First-principles data

r²SCAN+U run on CuMn4O8 in C2/m finished: hole mass 13° off the ab-plane normal = 1.3 m_e, hole mass along the b-axis = 3.2 m_e, valence-band hole effective mass at an angle of 13° to a = 5.3 m_e
r2SCAN run on Y(HSO4)3·H2O in P-1 finished: valence-band hole effective mass at an angle of 2° to a = 7.7 m_e
r2SCAN run on Ag3F8 in P21/c finished: hole mass along the b-axis = 10 m_e, hole mass 6° off the c-axis = 29 m_e
r²SCAN+rVV10 run on C20H18B2N2O12 in P-1 finished: valence-band hole effective mass at an angle of 19° to a = 13 m_e, m*h (8° off [1−1−1]) = 20 m_e
r²SCAN+rVV10 run on CsHg2Br in P21/m finished: hole mass along the b-axis = 0.48 m_e, valence-band hole effective mass at an angle of 10° to a = 0.79 m_e, hole mass 10° off the ab-plane normal = 8.1 m_e
r2SCAN run on Sm(SeO3)Cl in Pnma finished: a-axis hole effective mass = 3.4 m_e, effective hole mass along the crystallographic c axis = 7.8 m_e, hole mass along the b-axis = 9.5 m_e
r²SCAN+rVV10 run on CsSrGaS3 in Cmcm finished: a-axis hole effective mass = 0.49 m_e, hole mass along the b-axis = 10 m_e, effective hole mass along the crystallographic c axis = 14 m_e
r2SCAN run on ZnGeAsP in I212121 finished: a-axis hole effective mass = 0.36 m_e, effective hole mass along the crystallographic c axis = 0.36 m_e, hole mass along the b-axis = 0.38 m_e
r²SCAN+rVV10 run on CaGeSe2 in Pmn21 finished: effective hole mass along the crystallographic c axis = 0.22 m_e, a-axis hole effective mass = 0.38 m_e, hole mass along the b-axis = 25 m_e
r2SCAN run on SrYb2O4 in Pnma finished: hole mass along the b-axis = 1.7 m_e, effective hole mass along the crystallographic c axis = 4.7 m_e, a-axis hole effective mass = 9.4 m_e
r2SCAN run on NbAsO4 in Pnna finished: a-axis hole effective mass = 2.5 m_e, effective hole mass along the crystallographic c axis = 2.7 m_e, hole mass along the b-axis = 4.7 m_e
r²SCAN+rVV10 run on C12H16N3O2 in C2/c finished: valence-band hole effective mass at an angle of 12° to a = 25 m_e, hole mass along the b-axis = 31 m_e, hole mass 12° off the ab-plane normal = 44 m_e